Calculated properties

r2SCAN+rVV10 predicts that Mn2NbSi (space group Fm-3m) has a volume of the unit cell of 197.3 Å³, a number of atoms in the cell of 16 and a volume per atom of 12.33 Å³. HSE06 gives trigonal K6O2S (space group P-31m, No. 162) a volume of the unit cell (Z = 1) of 277.6 Å³ and a volume per atom of 30.85 Å³. PBE gives half-Heusler ZrCoBi a volume of the unit cell of 240.2 Å³ and a number of formula units Z of 4. PBEsol+D3(BJ) predicts that trigonal GaAl3P3As (space group P3m1, No. 156) has a volume of the unit cell of 165.0 Å³, a number of formula units Z of 1 and a volume per atom of 20.62 Å³. revPBE gives monoclinic intermetallic K4AgAlSn2 (space group C2/m, No. 12) a volume of the unit cell of 600.1 Å³ and a number of formula units Z of 2. PBEsol predicts that rhombohedral Zn2SSe (space group R3m, No. 160) has a volume of the unit cell (hexagonal axes) of 249.0 Å³ and a number of formula units Z of 3. HSE06 predicts that orthorhombic cesium cadmium mercury bromide (Cs4CdHgBr2) (space group Amm2, No. 38) has a volume of the unit cell of 867.1 Å³ and a number of atoms in the cell of 16. SCAN0 predicts that triclinic BeCdGeSO3 (space group P1, No. 1) has a volume of the unit cell (7 atoms) of 98.28 Å³.